Simulation summary

Q: What does r²SCAN give for Ti3FeCo4B2 (space group No. 127) (remark: the magnetic order is undecided)?
A: The total spin moment is 1.36 μB/formula unit.

Q: What does r²SCAN give for Mn3Si (space group No. 59)?
A: The total spin moment is 5.30 μB/formula unit.

Task: estimate the r²SCAN+U result for Ni(BF4)F (space group No. 15).
Answer: total spin moment 0.00 μB/formula unit

Q: What does PBE+U give for LiGd5Te8 (space group No. 82)?
A: The total spin moment is 0.00 μB/formula unit.

Q: What does HISS give for BaRhPO6 (space group P312) (remark: another spin order may be lower)?
A: The total spin moment is 2.00 μB/formula unit.

Task: estimate the GGA-PBEsol result for Ti2HgN (space group No. 194).
Answer: total spin moment 0.00 μB/formula unit

Q: What does r²SCAN+U give for Ni8GaSn8O3(BO3)15 (space group No. 146) (remark: the magnetic order is undecided)?
A: The total spin moment is 0.00 μB/formula unit.

Q: What does r²SCAN give for CaY2Se3 (space group P-3m1)?
A: The total spin moment is 0.00 μB/formula unit.

Task: estimate the r²SCAN+U result for Zn2Fe9GaO16 (space group No. 6).
Answer: total spin moment 35.0 μB/formula unit

Q: What does GGA-PBE give for Co2PtNi (space group No. 65) (remark: another spin order may be lower)?
A: The total spin moment is 4.47 μB/formula unit.

Q: What does HSE give for NaAgLu2Te4 (space group No. 160)?
A: The total spin moment is 0.00 μB/formula unit.

Task: estimate the r²SCAN result for Ni3N (space group No. 182).
Answer: total spin moment 0.00 μB/formula unit